DFT results

DFT-PBEsol run on Pb3Sn2SeTe4 in I4mm finished: cell volume V (Z = 2) = 630.5 Å³
DFT-r2SCAN run on RbCuF4 in Pmmn finished: cell volume V = 344.2 Å³, number of atoms in the cell = 24
MACE-MPA-0 (machine-learned potential) run on CoCuAl2 in Pmn21 finished: cell volume V (8 atoms) = 99.66 Å³
DFT-r2SCAN run on Ca2H3Br in P63/mmc finished: cell volume V (12 atoms) = 180.0 Å³
DFT-r2SCAN run on La2Mn3ZnGe4 in P-4m2 finished: cell volume V = 196.9 Å³, number of formula units Z = 1
DFT-r2SCAN run on WMo2AlC2 in P63/mmc finished: cell volume V = 149.4 Å³, number of formula units Z = 2
r²SCAN+rVV10 run on C16H28N2O2Zn in C2 finished: cell volume V = 1654 Å³, number of atoms in the cell = 196
DFT-r2SCAN run on AuBi2 in Pa-3 finished: cell volume V = 339.4 Å³, number of formula units Z = 4
SevenNet-0 (machine-learned potential) run on InBNSb in R3m (remark: doubtful: it relaxed to a cell whose proportions differ from the given one's by over 8%) finished: cell volume V (hexagonal axes) = 214.8 Å³, number of formula units Z = 3
DFT-r2SCAN run on Ba2InO3Cl in P4/nmm finished: cell volume V (14 atoms) = 270.6 Å³, volume per atom = 19.33 Å³
DFT-r2SCAN run on Ho7Pt3 in P63mc finished: cell volume V = 517.4 Å³, number of atoms in the cell = 20, volume per atom = 25.87 Å³
PET-OMat-S (machine-learned potential) run on MgLi2SiSe2S2 in C2 finished: cell volume V = 352.5 Å³, number of atoms in the cell = 16
DFT-r2SCAN run on LaZnO2 in P-3m1 finished: cell volume V (Z = 2) = 156.4 Å³, volume per atom = 19.55 Å³
DFT-r2SCAN run on Ta8Hg in I4/mmm finished: cell volume V (Z = 2) = 329.4 Å³
PET-MAD-S 1.6 (machine-learned potential) run on GaVO4 in Cmcm finished: cell volume V = 275.7 Å³, number of formula units Z = 4
DFT-r2SCAN run on Al9Y3N2 in P-3m1 finished: cell volume V = 258.8 Å³, number of atoms in the cell = 14